Calculated properties

## MgSnPSb in I212121
GGA-PBEsol results
vt (polycrystal): 2.165 km/s
elastic Debye temperature θD: 234.6 K

## CsZnBr3 in C2/m
DFT-LDA results
remark: doubtful: it relaxed to a cell whose proportions differ from the given one's by over 8%
vt (polycrystal): 1.273 km/s
elastic Debye temperature θD: 134.8 K

## PbSi2Ge in Cm
PET-OMAD-S (machine-learned potential) results
vt (polycrystal): 2.159 km/s
elastic Debye temperature θD: 245.5 K

## Ag2Ga2SeSTe2 in P1
GGA-PBEsol results
vt (polycrystal): 1.806 km/s
elastic Debye temperature θD: 204.2 K